Compound & Symmetry & Case & Method & Result \\
\hline
MgCrSF$_5$ & #1 & - & hybrid DFT (HSE06) & calculated lowest direct bandgap 2.40 eV \\
TiW2 & Fmmm & - & DFT (r2SCAN) & density of states at the Fermi energy including spin-orbit interaction 0.85 per eV per atom; atomization energy per atom with SOC 6.61 eV atom⁻¹ \\
delta-Al$_3$Ni$_2$ & - & - & hybrid DFT (HSE06) & calculated band gap 0.00 eV \\
MgCdZn$_2$Te$_4$ & #121 & (110) face, outermost layer Zn$_2$Te$_2$, subsurface MgCdTe$_2$, from the bulk band edges & hybrid DFT (HSE06) & surface electron affinity (EA) 3.70 eV \\